First-principles data

[DFT (r2SCAN)] Mn4Fe11Ga5 [P4/m, no. 83]: unit cell volume = 249.8 Å³, number of formula units Z = 1
[SCAN] Rb2PtF6 [P-3m1]: unit-cell volume = 143.2 Å³, number of atoms in the cell = 9
[EAM (force field)] WNi2 [P6/mmm, no. 191]: unit cell volume (3 atoms) = 38.97 Å³
[PET-OMat-S (machine-learned potential)] Cu4Zn2Ge2SeS3Te4 [Cm, no. 8]: volume of the unit cell = 760.2 Å³, number of formula units Z = 2
[r2SCAN+rVV10] Cd4ZnTe5 [I-4, no. 82]: cell volume = 664.6 Å³, number of atoms in the cell = 20
[DFT (PBEsol)] KSrMgIn [F-43m, no. 216]: unit cell volume = 554.3 Å³, number of formula units Z = 4
[PET-OMat-S (machine-learned potential)] MgPb3Se2Te2 [R3m, no. 160]: unit cell volume (hexagonal axes, Z = 3) = 730.2 Å³
[DFT (r2SCAN)] Ni3InSn2 [P6/mmm, no. 191]: cell volume = 102.0 Å³, number of atoms in the cell = 6
[hybrid DFT (HSE06)] La2Rh2Ag [P2/m, no. 10]: unit cell volume (5 atoms) = 118.7 Å³
[DFT (PBEsol)] Ba2MgSeO6 [Fm-3m, no. 225]: cell volume V = 503.2 Å³, number of formula units Z = 4
[r2SCAN+rVV10] BaBS3 [P21/c, no. 14]: volume of the unit cell (20 atoms) = 536.8 Å³, volume per atom = 26.84 Å³
[SevenNet-l3i5 (machine-learned potential)] Na4OCl2 [I4/mmm, no. 139]: unit cell volume (14 atoms) = 288.2 Å³, volume per atom = 20.59 Å³
[r2SCAN+rVV10] Cu2TiBr6 [R-3, no. 148]: cell volume V (hexagonal axes) = 680.5 Å³, number of formula units Z = 3, volume per atom = 25.21 Å³
[SevenNet-0 (machine-learned potential)] fcc Ti: conventional cell volume = 69.60 Å³, number of atoms in the cell = 4
[PET-MAD-S 1.6 (machine-learned potential)] SrTiZn6Ge3 [P-6]: conventional cell volume = 191.4 Å³, number of atoms in the cell = 11
[DFT (r2SCAN)] Y3MnSi5 [P-62m]: unit cell volume (9 atoms) = 172.1 Å³
[r2SCAN+SOC] Ga4N2PAs [P3m1]: volume of the unit cell (Z = 1) = 128.6 Å³
[r2SCAN+rVV10] Li2CdSnSe4 [I-42m]: cell volume V = 411.0 Å³, number of formula units Z = 2, volume per atom = 25.69 Å³
[PET-OMat-S (machine-learned potential)] NiAuIn4 [P4/mmm, no. 123]: cell volume V (Z = 1) = 134.1 Å³
[DFT (r2SCAN)] TaP [P-6m2, no. 187]: cell volume (2 atoms) = 31.61 Å³
[r2SCAN-L] zincblende BeSe [F-43m, no. 216]: cell volume V (8 atoms) = 137.6 Å³
[PET-OMat-S (machine-learned potential)] Pd2HgAg [C2/m, no. 12]: cell volume (Z = 2) = 138.4 Å³
[DFT (PBEsol)] BaPbZr2O6 [Pmm2, no. 25]: unit cell volume (Z = 1) = 145.7 Å³, volume per atom = 14.57 Å³
[hybrid DFT (HSE06)] MgHF [C2/m]: cell volume V (36 atoms) = 551.5 Å³